DFT results

## Ga11Hf24Os30 [I4/m]
r2SCAN meta-GGA results
total magnetic moment: 0.00 μB per formula unit

## CeP2S7Tl2 [P21/c]
vdW-DF3-opt2 results
remark: in its own antiferromagnetic order
magnetic moment: 0.00 μB/formula unit

## IrPd6Pt18Cu7 [R32]
r2SCAN meta-GGA results
total spin moment per formula unit: 0.00 μB

## lead(II) selenide [R-3m]
rev-vdW-DF2 results
net moment: 0.00 μB per formula unit

## NaBH4 [Pnma]
r2SCAN meta-GGA results
magnetic moment: 0.00 μB per formula unit

## Ag4AsISe4 [I-4]
r2SCAN meta-GGA results
magnetic moment: 0.00 μB/formula unit

## Ba3Lu2O5Te [P4/mmm]
DFT (PBE) results
net magnetic moment per formula unit: 0.00 μB

## calcium difluoride [P42/mnm]
r2SCAN+U results
total magnetic moment: 0.00 μB/formula unit

## RuSSi [Pmn21]
r2SCAN meta-GGA results
net moment per formula unit: 0.00 μB

## La2Os2Ir3B4 [Fmmm]
DFT (PBE) results
total spin moment per formula unit: 0.00 μB

## CuMn2Sb3 [P-4m2]
r2SCAN meta-GGA results
magnetic moment: 0.00 μB/formula unit

## Cu3O2Tl [R-3m]
r2SCAN+U+rVV10 results
magnetic moment: 0.00 μB per formula unit

## CrZn [Pm-3m]
DFT-LDA results
net moment: 0.00 μB per formula unit

## HfO8Ti2V [C222]
SCAN results
remark: another spin order may be lower
total spin moment: 1.00 μB/formula unit

## tantalum(V) oxide [I-4m2]
r2SCAN meta-GGA results
net magnetic moment: 0.00 μB/formula unit

## BMn6NZn2 [Fm-3m]
r2SCAN meta-GGA results
magnetic moment: 0.00 μB/formula unit